When orthorhombic LuAu3 (space group Pmmn, No. 59) is calculated with SevenNet-0 (machine-learned potential), the volume of the unit cell is 156.1 Å³, the number of formula units Z is 2 and the volume per atom is 19.51 Å³.
When CdHg3ZnTe5 (space group R3m) is calculated with SCAN+rVV10 (remark: doubtful: the cell isn't fully relaxed), the unit-cell volume (hexagonal axes, 30 atoms) is 981.4 Å³.
We ran r2SCAN meta-GGA on orthorhombic PaBC (space group Cmcm, No. 63) and found that its cell volume V is 153.0 Å³, its number of atoms in the cell is 12 and its volume per atom is 12.75 Å³.
When tetragonal KLiO (space group P4/nmm, No. 129) is calculated with r2SCAN+rVV10, the cell volume V (6 atoms) is 76.08 Å³.
We ran r2SCAN+rVV10 on triclinic K3Mn5Al2TiO16 (space group P-1, No. 2) and found that its unit cell volume (Z = 2) is 647.5 Å³.
We ran DFT (PBEsol) on cubic Cd6HfO8 (space group Fm-3m, No. 225) and found that its unit cell volume (60 atoms) is 818.7 Å³.
When monoclinic CsAgO2 (space group C2/c, No. 15) is calculated with DFT-LDA, the volume of the conventional unit cell (16 atoms) is 359.3 Å³.
When orthorhombic TiRhAs (space group Pnma, No. 62) is calculated with r2SCAN+rVV10, the volume of the unit cell is 177.7 Å³ and the number of formula units Z is 4.
We ran r2SCAN meta-GGA on rhombohedral RhPtO2 (space group R-3m, No. 166) and found that its cell volume V (hexagonal axes) is 143.1 Å³ and its number of atoms in the cell is 12.
When orthorhombic Cs2In2Br3Cl3 (space group Fmm2, No. 42) is calculated with revTPSS, the unit cell volume is 1452 Å³, the number of formula units Z is 4 and the volume per atom is 36.30 Å³.
When rhombohedral KN3 (space group R-3m, No. 166) is calculated with DFT-LDA, the volume of the conventional unit cell (hexagonal axes, 12 atoms) is 220.1 Å³.
When cubic Mn3Pt (space group Pm-3m, No. 221) is calculated with DFT (PBEsol), the unit-cell volume is 46.40 Å³, the number of formula units Z is 1 and the volume per atom is 11.60 Å³.
We ran DFT-LDA on orthorhombic Cd3SeTe2 (space group Imm2, No. 44) and found that its unit cell volume is 373.9 Å³ and its number of formula units Z is 2.
When monoclinic ScPt2Si2 (space group C2/m, No. 12) is calculated with SOGGA11, the unit cell volume (10 atoms) is 167.8 Å³.
We ran PET-OMat-S (machine-learned potential) on Cd3CoSeS3 (space group Amm2) and found that its unit-cell volume (Z = 2) is 397.6 Å³ and its volume per atom is 24.85 Å³.
When monoclinic BaSr3Ce2O6 (space group C2, No. 5) is calculated with SevenNet-l3i5 (machine-learned potential), the cell volume (24 atoms) is 422.4 Å³.
We ran MACE-MPA-0 (machine-learned potential) on tetragonal Sr2SnTiO6 (space group P4/mmm, No. 123) and found that its cell volume (Z = 1) is 130.4 Å³.
When tetragonal AcRh2Si2 (space group I4/mmm, No. 139) is calculated with r2SCAN meta-GGA, the conventional cell volume is 189.3 Å³ and the number of formula units Z is 2.
We ran DFT (PBEsol) on orthorhombic SrY2CoO5 (space group Immm, No. 71) and found that its unit cell volume is 230.3 Å³ and its number of formula units Z is 2.
We ran r2SCAN meta-GGA on tetragonal Cu2ZnI4 (space group P-42m, No. 111) and found that its conventional cell volume (7 atoms) is 218.1 Å³.
When Sr2BiZrO6 (space group P21/c) is calculated with r2SCAN meta-GGA, the unit-cell volume is 294.0 Å³ and the number of formula units Z is 2.
We ran DFT (PBEsol) on tetragonal YTeF (space group P4/nmm, No. 129) and found that its unit cell volume (Z = 2) is 119.2 Å³.
When trigonal AgCu8 (space group P-31m, No. 162) is calculated with r2SCAN meta-GGA, the conventional cell volume is 109.5 Å³, the number of formula units Z is 1 and the volume per atom is 12.17 Å³.
When rhombohedral Pb7S3Se3Te (space group R3m, No. 160) is calculated with DFT (PBEsol), the unit cell volume (hexagonal axes, Z = 3) is 1170 Å³.
We ran HSE12s+SOC on tetragonal W2Ru2CuAl3 (space group P4mm, No. 99) and found that its unit cell volume is 115.9 Å³ and its number of formula units Z is 1.
We ran r2SCAN meta-GGA on rhombohedral NaCeSe2 (space group R-3m, No. 166) and found that its cell volume (hexagonal axes) is 335.4 Å³, its number of formula units Z is 3 and its volume per atom is 27.95 Å³.
We ran vdW-DF3-opt2 on tetragonal Zr2CrAg (space group P4/mmm, No. 123) and found that its cell volume is 73.19 Å³, its number of atoms in the cell is 4 and its volume per atom is 18.30 Å³.
We ran r2SCAN meta-GGA on Sr2IrGa2 (space group C2/m) and found that its unit cell volume (20 atoms) is 513.0 Å³.
When monoclinic BaSrRuCdO6 (space group Cm, No. 8) is calculated with SevenNet-l3i5 (machine-learned potential), the unit cell volume is 288.7 Å³ and the number of atoms in the cell is 20.
We ran DFT (PBEsol) on rhombohedral InAlSb2 (space group R3m, No. 160) and found that its volume of the conventional unit cell (hexagonal axes, 12 atoms) is 382.5 Å³.
When tetragonal BAlPSb (space group P-4m2, No. 115) is calculated with DFT (PBEsol), the cell volume is 152.3 Å³ and the number of formula units Z is 2.
When hexagonal MnPdNi6 (space group P-6m2, No. 187) is calculated with r2SCAN meta-GGA, the volume of the conventional unit cell (8 atoms) is 92.38 Å³.